Simulation summary

Calculations on ScTc2 (Fd-3m) with r²SCAN, harmonic yield a ratio of the lowest phonon gap's upper edge to its lower (1 if there is no gap) by r2SCAN of 1, a zero-point energy by r2SCAN of 31.8 meV per atom and a vibrational entropy at 298 K by r2SCAN of 96.9 J/(mol K).
With r2SCAN, we obtain for MgZn4In (F-43m, #216) an energy above hull of 74 meV/atom, a cohesive energy of 1.68 eV/atom, a states at Fermi level of 0.37 per eV per atom, an unenhanced Sommerfeld coefficient of 5.22 mJ/(mol K²) and a density of 6.52 g/cm³.
Calculations on TiNi2Zn (P4/mmm, #123) with r2SCAN yield an energy above hull of 61 meV/atom, a cohesive energy of 4.21 eV/atom, a states at Fermi level of 0.74 per eV per atom, an unenhanced Sommerfeld coefficient of 7.00 mJ/(mol K²) and a density of 7.66 g/cm³.
In experiments on NaBH4 (Fm-3m), the heat capacity is 86.8 J/(mol K) (298 K). Calculations on β-sodium tetrahydridoborate (NaBH4) (P42/nmc, #137) with r2SCAN yield an isochoric heat capacity (50 K) of 14.4 J/(mol K), an isochoric heat capacity (100 K) of 36.6 J/(mol K), an isochoric heat capacity (200 K) of 59.4 J/(mol K), an isochoric heat capacity (298 K) of 70.8 J/(mol K), an isochoric heat capacity (600 K) of 97.8 J/(mol K) and an isochoric heat capacity (1000 K) of 120.0 J/(mol K).